Computed values

With DFT-HSE06, we obtain for alpha-triphosphorus pentanitride in C2/c a unit cell volume (Z = 4) of 391.2 Å³. Calculations on ordered Cs<sub>0.5</sub>K<sub>0.5</sub>Cl<sub>0.5</sub>I<sub>0.5</sub> in R3m with PET-OMAD-S (machine-learned potential) yield a unit cell volume (hexagonal axes) of 499.0 Å³ and a number of atoms in the cell of 12.